Computed values

Crystal, Symmetry, Theory, Remark, Result
PtFeSc4, C2/c, DFT-r2SCAN, -, net moment per formula unit 0.00 μB
CsHf6Zr3N12, P-31m, DFT-r2SCAN, -, magnetic moment 0.00 μB per formula unit
AlCuCoIr, F-43m, optPBE-vdW, another spin order may be lower, net moment per formula unit 1.00 μB
WV3Te2, C2/m, DFT-PBEsol, -, total magnetic moment per formula unit 0.00 μB
CoMoVTi, P4mm, DFT-r2SCAN, -, magnetic moment 0.00 μB/formula unit
ZnTmCsSe3, Cmcm, r²SCAN+rVV10, 4f moments left out, net moment 0.00 μB/formula unit
AuPdHf, P4/nmm, DFT-r2SCAN, -, magnetic moment 0.00 μB/formula unit
Tl3Ca, Pm-3m, DFT-PBEsol, -, magnetic moment 0.00 μB per formula unit
ThCaCsF7, Amm2, DFT-HSE06, -, magnetic moment 0.00 μB/formula unit
Sn2(SO4)F2, P2, r²SCAN+rVV10, -, magnetic moment 0.00 μB per formula unit
CoYSb2, P4/nmm, DFT-r2SCAN, -, total spin moment per formula unit 0.00 μB
NiBr2, R-3m, DFT-HSE06, other calculations of this phase find no net moment, net moment per formula unit 2.00 μB
NiMgLaN3, Cm, DFT-r2SCAN, -, magnetic moment 1.00 μB per formula unit
WVO5, Amm2, HISS, another spin order may be lower, total magnetic moment 1.00 μB/formula unit
CuFe3MgAs4, P-43m, DFT-r2SCAN, -, magnetic moment 0.00 μB/formula unit
Ti4Hg3SrO12, P63/mcm, DFT-r2SCAN, -, net magnetic moment 0.00 μB per formula unit
SnHo3N, Pm-3m, r²SCAN+rVV10, 4f moments left out, magnetic moment 0.00 μB per formula unit
RhNiMg4, P4/mmm, DFT-r2SCAN, -, magnetic moment per formula unit 0.00 μB
SnIn3Pd2, C2/m, DFT-r2SCAN, -, net magnetic moment 0.00 μB/formula unit
TiBaO3, Cmc21, r²SCAN+rVV10, -, total spin moment per formula unit 0.00 μB
Mg2Fe2SiO7, P-421m, DFT-r2SCAN, -, net magnetic moment 0.00 μB/formula unit
BaSr2F6, P-3m1, DFT-HSE06, -, magnetic moment 0.00 μB per formula unit
CrBaCsO4, P21/m, r²SCAN+U, -, magnetic moment 1.00 μB/formula unit
AuCuF4, C2/m, DFT (LDA), -, total magnetization per formula unit 0.00 μB